According to HSE06 with spin–orbit coupling, conduction electrons in orthorhombic ScAlSe₃ (space group Ama2, no. 40) has a maximum power factor divided by relaxation time at 300 K with a Seebeck coefficient magnitude of at least 100 μV/K of 9.1 ×10¹⁰ W/(m K² s).

According to r2SCAN with spin–orbit coupling, holes in rhombohedral Y₃In₃TiS₈ (space group R3̄m, no. 166) (remark: The undoped crystal's own electrons and holes change the coefficient by 10 μV/K or more up to 10¹⁹ per cm³ at 300 K, up to 10¹⁹ at 600 K and up to 10²⁰ at 900 K, and the second set's often at heavier doping and lower temperature too. Those values hang on the gap, and on giving electrons and holes the same relaxation time. r2SCAN usually makes a gap too narrow. HSE06 gives these bands a gap of 0.30 eV) has a maximum power factor divided by relaxation time at 300 K with a Seebeck coefficient magnitude of at least 100 μV/K of 2.2 ×10¹⁰ W/(m K² s), a maximum power factor divided by relaxation time at 600 K with a Seebeck coefficient magnitude of at least 100 μV/K of 5.7 ×10¹⁰ W/(m K² s) and a maximum power factor divided by relaxation time at 900 K with a Seebeck coefficient magnitude of at least 100 μV/K of 11 ×10¹⁰ W/(m K² s).

According to HSE06 with spin–orbit coupling, holes in monoclinic SrYAuTe₃ (space group P2₁/m, no. 11) has a peak thermoelectric power factor per relaxation time at 300 K of 3.6 ×10¹⁰ W/(m K² s), a peak thermoelectric power factor per relaxation time at 600 K of 9.9 ×10¹⁰ W/(m K² s) and a peak thermoelectric power factor per relaxation time at 900 K of 16 ×10¹⁰ W/(m K² s).

At the HSE06 with spin–orbit coupling level, conduction electrons in monoclinic magnesium iodate (space group P2₁, no. 4) shows a peak thermoelectric power factor per relaxation time at 300 K of 12 ×10¹⁰ W/(m K² s), a peak thermoelectric power factor per relaxation time at 600 K of 23 ×10¹⁰ W/(m K² s) and a peak thermoelectric power factor per relaxation time at 900 K of 29 ×10¹⁰ W/(m K² s).

At the r2SCAN with spin–orbit coupling level, holes in triclinic NaClO₄·2H₂O (space group P1̄, no. 2) (remark: The holes are so heavy that they may hop rather than move in bands, which the calculation assumes) shows a peak thermoelectric power factor per relaxation time at 300 K of 4.4 ×10¹⁰ W/(m K² s), a peak thermoelectric power factor per relaxation time at 600 K of 3.9 ×10¹⁰ W/(m K² s) and a peak thermoelectric power factor per relaxation time at 900 K of 3.2 ×10¹⁰ W/(m K² s).

According to HSE06 with spin–orbit coupling, electrons in SnO (space group Pbcm) has a maximum power factor divided by relaxation time at 300 K with a Seebeck coefficient magnitude of at least 100 μV/K of 14 ×10¹⁰ W/(m K² s).

At the HSE06 with spin–orbit coupling level, holes in tetragonal AgIn₃P₂Se₂ (space group P4̄m2, no. 115) shows a peak thermoelectric power factor per relaxation time at 300 K of 10 ×10¹⁰ W/(m K² s), a peak thermoelectric power factor per relaxation time at 600 K of 30 ×10¹⁰ W/(m K² s) and a peak thermoelectric power factor per relaxation time at 900 K of 48 ×10¹⁰ W/(m K² s).

At the HSE06 with spin–orbit coupling level, conduction electrons in rhombohedral K₄CdBr₆ (space group R3̄c, no. 167) shows a peak thermoelectric power factor per relaxation time at 300 K of 2.6 ×10¹⁰ W/(m K² s), a peak thermoelectric power factor per relaxation time at 600 K of 6.9 ×10¹⁰ W/(m K² s) and a peak thermoelectric power factor per relaxation time at 900 K of 11 ×10¹⁰ W/(m K² s).

At the HSE06 with spin–orbit coupling level, electrons in KSe3 (space group C2) shows a peak thermoelectric power factor per relaxation time at 300 K of 12 ×10¹⁰ W/(m K² s), a peak thermoelectric power factor per relaxation time at 600 K of 27 ×10¹⁰ W/(m K² s) and a peak thermoelectric power factor per relaxation time at 900 K of 36 ×10¹⁰ W/(m K² s).

According to r2SCAN with spin–orbit coupling, holes in Pd3P2Se6S2 (space group P-3m1) (remark: The undoped crystal's own electrons and holes change the coefficient by 10 μV/K or more up to 10¹⁸ per cm³ at 900 K, and the second set's often at heavier doping and lower temperature too. Those values hang on the gap, and on giving electrons and holes the same relaxation time. r2SCAN usually makes a gap too narrow. HSE06 gives these bands a gap of 2.07 eV) has a peak thermoelectric power factor per relaxation time at 300 K of 6.6 ×10¹⁰ W/(m K² s), a peak thermoelectric power factor per relaxation time at 600 K of 13 ×10¹⁰ W/(m K² s) and a peak thermoelectric power factor per relaxation time at 900 K of 16 ×10¹⁰ W/(m K² s).

According to r2SCAN with spin–orbit coupling, holes in MgAl10O16 (space group R3m) (remark: The holes are so heavy that they may hop rather than move in bands, which the calculation assumes) has a peak thermoelectric power factor per relaxation time at 300 K of 11 ×10¹⁰ W/(m K² s), a peak thermoelectric power factor per relaxation time at 600 K of 9.8 ×10¹⁰ W/(m K² s) and a peak thermoelectric power factor per relaxation time at 900 K of 10 ×10¹⁰ W/(m K² s).

According to r2SCAN with spin–orbit coupling, holes in HgCd2O3 (space group R-3m) (remark: The undoped crystal's own electrons and holes change the coefficient by 10 μV/K or more up to 10¹⁹ per cm³ at 600 K and up to 10²⁰ at 900 K, and the second set's often at heavier doping and lower temperature too. Those values, of which some even have their sign reversed, hang on the gap, and on giving electrons and holes the same relaxation time. r2SCAN usually makes a gap too narrow. HSE06 gives these bands a gap of 1.35 eV) has a peak thermoelectric power factor per relaxation time at 300 K of 53 ×10¹⁰ W/(m K² s), a peak thermoelectric power factor per relaxation time at 600 K of 93 ×10¹⁰ W/(m K² s) and a peak thermoelectric power factor per relaxation time at 900 K of 110 ×10¹⁰ W/(m K² s).